Calculations on K3TeS2 in P-62m with r²SCAN+rVV10 yield a cell volume of 410.3 Å³, a number of atoms in the cell of 12 and a volume per atom of 34.19 Å³. With r²SCAN+rVV10, we obtain for C2N2SeS2 in Pnma a volume of the conventional unit cell of 530.6 Å³, a number of atoms in the cell of 28 and a volume per atom of 18.95 Å³. Calculations on cesium yttrium iodide (Cs3Y2I9) in P-3m1 with r2SCAN yield a unit cell volume of 665.1 Å³ and a number of atoms in the cell of 14. Calculations on the La-Co-Rh compound La3CoRh in P2_1/m with r2SCAN yield a cell volume of 283.9 Å³, a number of formula units Z of 2 and a volume per atom of 28.39 Å³. Calculations on barium palladium arsenide (Ba4PdAs2) in R-3m with r²SCAN+rVV10 yield a unit-cell volume (hexagonal axes) of 727.2 Å³ and a number of atoms in the cell of 21. Calculations on Tl in P63/mmc with PBEsol yield a cell volume V (2 atoms) of 56.96 Å³ and a volume per atom of 28.48 Å³. Calculations on PdCu2Sn4 in R-3m with r2SCAN yield a unit cell volume (hexagonal axes) of 428.1 Å³ and a number of atoms in the cell of 21. With r2SCAN, we obtain for Sr2Fe3O6Cl in P2_1 a cell volume V (Z = 4) of 903.8 Å³. With EAM (force field), we obtain for the Co-Cu compound Co7Cu in Imm2 a conventional cell volume (Z = 2) of 179.3 Å³. Calculations on the Li-Ni compound LiNi2 in Fd-3m with OFR2 yield a unit cell volume (24 atoms) of 282.5 Å³. With r²SCAN+U, we obtain for CrOF3 in P4_1 a unit cell volume (Z = 4) of 235.4 Å³. With PET-OMAD-S (machine-learned potential), we obtain for Sc5AlN6 in P-3m1 a volume of the unit cell (Z = 1) of 127.8 Å³ and a volume per atom of 10.65 Å³. With r²SCAN+rVV10, we obtain for yttrium ruthenium iodide (Y7RuI12) in R-3 a volume of the unit cell (hexagonal axes, 60 atoms) of 2217 Å³. Calculations on molybdenum gallium boride (Mo2GaB2) in I-4m2 with r2SCAN yield a cell volume V (20 atoms) of 221.6 Å³. With PET-MAD-S 1.6 (machine-learned potential), we obtain for the Sc-Cu-Sn compound Sc2Cu2Sn in P4/mbm a unit cell volume (10 atoms) of 179.2 Å³ and a volume per atom of 17.92 Å³. With PBEsol, we obtain for strontium indium selenide (SrIn2Se4) in I422 a conventional cell volume (Z = 2) of 395.8 Å³ and a volume per atom of 28.27 Å³.